Formula & Symmetry & Theory & Result \\
\hline
Ba2MnGe2O7 & P-421m & r2SCAN+U & volume of the conventional unit cell (Z = 2) 401.8 Å³ \\
BiScCr$_2$O$_8$ & F222 & r2SCAN+U & volume of the conventional unit cell (48 atoms) 617.8 Å³ \\
Y$_2$AsS & R$\bar{3}$m & r2SCAN meta-GGA & volume of the conventional unit cell (hexagonal axes) 275.2 Å³; number of atoms in the cell 12 \\
CaMgAsO4F & C2/c & HSE06 hybrid DFT & volume of the conventional unit cell (32 atoms) 392.7 Å³ \\
TaNb2N3 & R32 & DFT (PBE) & volume of the conventional unit cell (hexagonal axes) 196.1 Å³; number of formula units Z 3 \\
C$_7$H$_{10}$N$_2$ & P2$_1$/c & r2SCAN+rVV10 & volume of the conventional unit cell (Z = 4) 653.6 Å³ \\
Ba$_8$Rh$_2$H & C2/m & r2SCAN+rVV10 & volume of the conventional unit cell 987.4 Å³; number of formula units Z 2 \\
PbCaHf2O6 & P4/mmm & DFT (PBE) & volume of the conventional unit cell 140.5 Å³; number of atoms in the cell 10; volume per atom 14.05 Å³ \\
TiVO$_2$ & R$\bar{3}$m & r2SCAN meta-GGA & volume of the conventional unit cell (hexagonal axes, 36 atoms) 377.6 Å³ \\
CdMg$_3$Se$_4$ & R$\bar{3}$m & PET-OMAD-S (machine-learned potential) & volume of the conventional unit cell (hexagonal axes) 498.9 Å³; number of formula units Z 3; volume per atom 20.79 Å³ \\
LaZnGa & Imm2 & r2SCAN meta-GGA & volume of the conventional unit cell 269.9 Å³; number of atoms in the cell 12 \\
PtSi & Pm-3m & DFT (PBE) & volume of the conventional unit cell 29.28 Å³; number of atoms in the cell 2 \\
zirconium(IV) nitride (Zr$_3$N$_4$) & P4/mmm & r2SCAN meta-GGA & volume of the conventional unit cell 93.31 Å³; number of formula units Z 1; volume per atom 13.33 Å³ \\
La$_6$Fe$_2$In & Immm & r2SCAN meta-GGA & volume of the conventional unit cell (Z = 4) 1101 Å³ \\
CdHg$_2$Te$_3$ & I$\bar{4}$m2 & PET-MAD-S 1.6 (machine-learned potential) & volume of the conventional unit cell 425.0 Å³; number of atoms in the cell 12; volume per atom 35.41 Å³ \\
CsY$_2$TlTe$_4$ & P$\bar{6}$m2 & r2SCAN meta-GGA & volume of the conventional unit cell 298.6 Å³; number of formula units Z 1; volume per atom 37.33 Å³ \\